According to DFT-r2SCAN, ZrCoAu [Cmcm, #63] has a resistivity × MFP, worst axis of 56.1 ×10⁻¹⁶ Ω m².
At the DFT-r2SCAN level, ScTaFe<sub>2</sub> [P4/mmm, #123] shows a resistivity × MFP, worst axis of 41.1 ×10⁻¹⁶ Ω m².